Computed values

V3AuCu [I4mm]; DFT-LDA; computed band gap 0.00 eV
O3SnSr [R-3c]; r2SCAN meta-GGA; electron effective mass 0.35 electron masses
Co2Ga2Mn2NiRh [P-4m2]; r2SCAN+SOC; orbital moments (spins along c, Ni) 0.019 μB; orbital moments (spins along c, Rh) -0.015 μB; orbital moments (spins along a, Ni) 0.019 μB; orbital moments (spins along a, Rh) -0.015 μB
CoPt8V2 [C2/m]; r2SCAN meta-GGA; field gradient Vzz (V) -1.21 ×10²¹ V/m²; quadrupole coupling size (V) 1.52 MHz; highest NQR line (V) 0.325 MHz
Ga2Se6Zn3 [R3]; r2SCAN meta-GGA (remark: signs depend on the cell's orientation); piezoelectric stress coefficient (e11) 0.03 C/m²; piezoelectric stress coefficient (e14) 0.02 C/m²; piezoelectric stress coefficient (e15) -0.05 C/m²; piezoelectric stress coefficient (e22) 0.00 C/m²; piezoelectric stress coefficient (e31) -0.09 C/m²; piezoelectric stress coefficient (e33) -0.08 C/m²
Zr2MoGe2 [P4/mbm], on the lattice of Ti2MoGe2; HSE06 hybrid DFT; bulk modulus 288 GPa
Zr3CoRh2 [Cmmm]; r2SCAN meta-GGA; nearest neighbours (Zr–Co) 2.77 Å; nearest neighbours (Zr–Rh) 2.81 Å
HfO12PbTa2Y2 [P2/c], partner: Ag(111); r2SCAN meta-GGA; work of adhesion to Ag(111) by r2SCAN 1.18 J/m²; wetting ratio with Ag(111) by r2SCAN 0.66; energy of the interface with Ag(111) by r2SCAN 0.50 J/m²
Ba6In2OF [Fm-3m]; r2SCAN+rVV10; mean Bader basin volume (Ba) 31.1 Å³; mean Bader basin volume (In) 58.0 Å³; mean Bader basin volume (O) 15.4 Å³; mean Bader basin volume (F) 14.6 Å³
AuPt2Sb4YZr2 [I-42d]; r2SCAN with independent particles and HSE06's gap; spread of the onset of absorption between polarisations 0.02 eV; electronic permittivity by independent particles 25.22; limiting solar efficiency of a film 30 nm thick 14.5 %; absorption coefficient at 589 nm 69.59 per μm
Co3RuGeSi3 [R3]; r2SCAN meta-GGA; density 7.763 g/cm³; mean distance to the nearest neighbour 2.326 Å; lattice constant a 6.359 Å; lattice constant c 7.966 Å; mean distance from the Ru site to its 13 nearest neighbours 2.617 Å
RuSi3V12 [Pmmm]; r2SCAN meta-GGA; elastic constant (C11) 351 GPa; elastic constant (C12) 142 GPa; elastic constant (C13) 151 GPa; elastic constant (C22) 365 GPa; elastic constant (C23) 135 GPa; elastic constant (C33) 360 GPa
PbS8Si2Y2 [Cc]; r2SCAN meta-GGA; field gradient Vzz (Pb) 17.9 ×10²¹ V/m²; field gradient's asymmetry (Pb) 0.49
MgP4 [P21/c], vacant phosphorus site (VP), Wyckoff position 4e (0.4, 0.61, 0.1), at the chemical potential limit most favorable to the defect; r2SCAN with HSE06 band edges; formation energy with Fermi level in mid gap 1.70 eV
W3Mo [P4/nmm]; MACE-MPA-0 (machine-learned potential); volume 15.9 Å³ per atom
Cl6LiRb2Sc [Fm-3m]; r2SCAN+rVV10; computed least direct gap 4.22 eV
tin(100)/hafnium disilicide (101) (C49 structure); r2SCAN+rVV10; work of separation 1.60 J/m²; work of adhesion (at most twice the metal's surface energy) 1.19 J/m²; contact angle 0 degrees; spacing 2.08 Å
FeH2Li2O10P2V [P-1]; HSE06 hybrid DFT; sizes of the largest moments within atomic spheres (Fe) 4.12 μB; sizes of the largest moments within atomic spheres (V) 1.54 μB
ordered NaBeAs0.25P0.75 [I4mm], P = 3 GPa; r2SCAN+D4 (remark: without LO-TO splitting); highest zone-center phonon 610 cm⁻¹
BaPt2Sb2 [C2/m]; r2SCAN+rVV10; states at the Fermi level 0.49 per eV per atom
Mo3FeNiN [P213]; r2SCAN meta-GGA; nearest neighbours (Mo–N) 2.09 Å; nearest neighbours (Fe–Ni) 2.47 Å
niobium monoxide/6H-SiC(0001) stack; r2SCAN with HSE06 band edges (remark: this method failed its lab check); electron barrier 0.75 eV; hole barrier 2.16 eV
In2La3Mg3Pd [P-62m]; r2SCAN meta-GGA; interband ε2 (3 eV) 7.7; interband ε2 (5 eV) 6.4
CrFeZr [C2/m]; r2SCAN meta-GGA; Curie temperature 806 K; mean field temperature 1450 K; magnon bandwidth 625 meV
As2Mo3P [P-62c]; PET-OMat-S (machine-learned potential); transverse speed of sound in a polycrystal 3.808 km/s; elastic Debye temperature 502.1 K
AuCaCuLa [F-43m]; r2SCAN meta-GGA; interband ε2 (0.5 eV) 61; interband ε2 (0.75 eV) 45; interband ε2 (1 eV) 21; interband ε2 (1.25 eV) 11; interband ε2 (1.5 eV) 10; interband ε2 (2 eV) 12
Pd3RhY4(010) slab [Pmm2], Y2Pd2-terminated, with Y2RhPd beneath and, on the other side, Y2RhPd-terminated, with Y2Pd2 beneath; r2SCAN meta-GGA; mean surface energy 1.33 J/m²; mean tensile surface stress averaged over directions 0.8 N/m
C8H4CuN4NiS4 [P42/mmc]; r2SCAN+rVV10; formation energy 0.06 eV per atom
CrB-type GeY, under biaxial strain of -0.8% in the (001) plane; HSEsol; volume 21.8 Å³ per atom
CFLaO3 [P-62m]; r2SCAN meta-GGA; elastic constant (C11) 164 GPa; elastic constant (C12) 95.2 GPa; elastic constant (C13) 59.9 GPa; elastic constant (C33) 274 GPa; elastic constant (C44) 37.4 GPa
Al3As7Ga4 [C2], ordered C2 structure with 62% unlike-atom pairs; GFN1-xTB (tight binding); bulk modulus 61 GPa
GeMoY [Pnma]; r2SCAN meta-GGA; field gradient Vzz (Y) 2.54 ×10²¹ V/m²; field gradient's asymmetry (Y) 0.71; field gradient Vzz (Mo) 5.38 ×10²¹ V/m²; field gradient's asymmetry (Mo) 0.95; quadrupole coupling size (Mo) 2.86 MHz; highest NQR line (Mo) 0.764 MHz